triclinic PdSe₂Br₆ (space group P1̄, #2), under 4 GPa pressure by GW (G₀W₀@r2SCAN) → calculated E_g 1.62 eV